Computed values

Crystal, Symmetry, Method, Magnetic moment [μB per formula unit]
InAu2Na2, R-3m, r2SCAN, 0.00